Calculated properties

FeAsP (P2/m) by hybrid DFT (HSE06) -> calculated band gap 1.15 eV
SrLa2Ag2 (P4/mbm) by DFT (r2SCAN) -> Vzz(Sr) 4.19 ×10²¹ V/m², (Vxx − Vyy)/Vzz at the Sr site 0.00, modulus of the strontium nuclear quadrupole coupling e²Qq/h 30.9 MHz, highest-frequency Sr NQR line 5.15 MHz, Vzz(La) -5.23 ×10²¹ V/m², (Vxx − Vyy)/Vzz at the La site 0.99
La4Zn3Si5 (P-6m2) by DFT (r2SCAN) -> ρλ along the worst axis 54.0 ×10⁻¹⁶ Ω m²
Ca2Zr7O16 (R-3), (11-23) surface plane, outermost layer 5 O, subsurface 3 O, from the bulk band edges by hybrid DFT (HSE06) -> surface IP 7.56 eV
K2Na(CO3)(HCO3)·2H2O (Pnma) by r2SCAN+rVV10 -> stiffness coefficient c11 38.3 GPa, stiffness coefficient c12 16.4 GPa, stiffness coefficient c13 14.3 GPa, stiffness coefficient c22 55.2 GPa, stiffness coefficient c23 18.1 GPa, stiffness coefficient c33 38.3 GPa
Sb2AsS2 (C2/m), holes by HSE06 + SOC -> thermopower at 300 K for a doping level of 1e+18 cm⁻³ 346 uV/K, thermopower at 300 K for a doping level of 1e+19 cm⁻³ 162 uV/K, thermopower at 300 K for a doping level of 1e+20 cm⁻³ 51 uV/K
LiCu2VSe4 (P-42m) by BLYP (remark: without LO-TO splitting) -> maximum zone-center phonon frequency (no LO-TO splitting) 370 cm-1
K3UTe4 (P2/c) by r2SCAN+rVV10 -> average volume per atom 38.5 Å³/atom
amorphous Zr0.51Si0.36Y0.13O0.85N0.724 by r2SCAN+rVV10 (remark: a learned potential made the glass) -> volumetric mass density 4.731 g/cm3, E 140.773 GPa, mean cation coordination number 5.360, bond length (mean) 2.077 Å, formation energy per atom -2.501 eV atom⁻¹
HfTi2 (P6/mmm) by DFT (r2SCAN) -> bare plasma frequency ωpl 2.60 eV, Fermi velocity vF (rms) 2.96 ×10⁵ m/s, product of electrical resistivity ρ and carrier mean free path λ 22.9 ×10⁻¹⁶ Ω m², lowest plasma frequency ωp 2.52 eV, highest plasma frequency ωp in any direction 2.74 eV, ρλ product along the best axis 20.9 ×10⁻¹⁶ Ω m²
C7H7CaNO6 (C2/c) by r2SCAN+rVV10 -> bulk modulus B 25 GPa
Cu7Ag (Fm-3m) by DFT (r2SCAN) -> heat of formation 0.07 eV atom⁻¹
TmCuGe (P63mc), +2.4% uniaxial strain along [11-20], other dimensions held by SevenNet-0 (machine-learned potential) -> strain energy 5.046 meV/atom, σ_uniaxial (tensile > 0) 3.569 GPa
CaLaY2 (R3m) by DFT (r2SCAN) -> interband imaginary permittivity ε″ at 3 eV 7.3, interband imaginary permittivity ε″ at 5 eV 3.2
monoclinic hafnium oxide (P2_1/c), pair made of a silicon dopant on a hafnium site and a fluorine interstitial defect by hybrid DFT (HSE06) (remark: Si_Hf–F_i can rearrange into a lower defect; F_i can rearrange into a lower defect) -> pair binding energy (> 0 is attractive) for Fermi energy at mid-gap 0.84 eV
Zr5RhCu4 (P4/mmm) by DFT (r2SCAN) -> largest spin magnetic moment in an atom-centered sphere 0.39 μB